Simulation summary

CsRbCdGe (Amm2) by DFT (r2SCAN) => ⟨V$_{Bader}$⟩(Cs) 42.2 Å^3, ⟨V$_{Bader}$⟩(Rb) 33.5 Å^3, ⟨V$_{Bader}$⟩(Cd) 37.0 Å^3, ⟨V$_{Bader}$⟩(Ge) 45.9 Å^3